DFT results

Within r2SCAN, monoclinic Th2Co (C2/m) is found to have an absorption of a small sphere in water (400 to 700 nm) of 11 μm²/μm³ and an absorption of a small sphere in water (700 to 1350 nm) of 3.2 μm²/μm³.